Calculated properties

| crystal | symmetry | system | theory | remark | result |
|---|---|---|---|---|---|
| Co₃WZr₂ | R3̄m, no. 166 | - | r2SCAN | - | states at the Fermi level 0.72 per eV per atom |
| FeSn₂B₂O₆ | C2/m, no. 12 | - | r2SCAN+U+rVV10 | - | energy above hull 152 meV/atom; density 4.84 g/cm³; formation energy with spin-orbit coupling -1.900 eV/atom |
| Pt₂HfS₆ | C2/m, no. 12 | - | HSE06+D3(BJ) | - | calculated band gap 1.6 eV |
| Al₂Se₃ | Cc, no. 9 | aluminum on the selenium site (Al_Se), at (0.15, 0.25, 0.89), Wyckoff 4a | r2SCAN+rVV10 with HSE06 band edges | further charges may be stable | zero phonon line (hole capture at charge -1) 1.64 eV; relaxation energy (hole capture at charge -1) 0.41 eV; mean phonon energy (hole capture at charge -1) 36 meV; lower bound on the Huang Rhys factor (hole capture at charge -1) 11.3; classical barrier to nonradiative capture (hole capture at charge -1) 0.93 eV; emission peak if radiative (hole capture at charge -1) 1.23 eV |
| Sr2Cu3ZnGa4 | P-4m2 | - | r2SCAN | - | absorption of a small sphere in water (400 to 700 nm) 28 μm²/μm³; absorption of a small sphere in water (700 to 1350 nm) 4.3 μm²/μm³ |
| nickel monoaluminide (110) on top of zinc tin antimonide (110) | - | - | r2SCAN+rVV10 | this method failed a lab check: work of separation | work of separation 1.58 J/m² |
| bixbyite Sc₂O₃ | - | interstitial nickel (Niᵢ) diffusion, net charge 0 | RPA+ on r2SCAN's orbitals | this method missed its lab check | migration barrier (in all three dimensions) 0.76 eV |
| P-3m1 PdTe2(0001) on Fd-3m C(110) | - | - | r2SCAN+rVV10 | - | shortest distance across 2.25 Å |
| Al₆VTi | P4/mmm, no. 123 | - | r2SCAN | - | bulk modulus 123 GPa |
| perovskite AlSc₃N | - | (210)-oriented surface | r2SCAN | - | surface energy 1.9 J/m2 |
| Sc₂Te₂Se | Cc, no. 9 | shear strain of +4.5% between the [010] and [001] directions | DSH | - | calculated band gap 1.3 eV |
| V₉S₈ | P1, no. 1 | - | r2SCAN | - | electron mass (at 23° from the normal to the ab plane) 3.5 m_e; electron mass (at 22° from a) 5.6 m_e |